First-principles data

Crystal	Space group	Method	Result
TiW	Pm-3m	PBEsol	unit-cell volume (2 atoms) 30.95 Å³; volume per atom 15.48 Å³
Ta₂Fe	Fddd	PBE	unit-cell volume 757.9 Å³; number of formula units Z 16
NaNbO₃	R3m	PBE	unit-cell volume (hexagonal axes) 191.6 Å³; number of atoms in the cell 15
Eu₂CuTe₄	P-4m2	r2SCAN+rVV10	unit-cell volume 195.4 Å³; number of formula units Z 1